First-principles data

DFT-r2SCAN run on LiZnN [F-43m] finished: Kurtz–Perry effective second-harmonic generation coefficient d_KP = 20.7 pm/V, maximum SHG coefficient d for parallel pump and harmonic polarizations = 28.3 pm/V, refractive index = 2.537, Miller coefficient = 0.129 pm/V